- Y2Cu3AuGa4 [P-4m2]: r²SCAN cell volume 174.1 Å³, number of atoms in the cell 10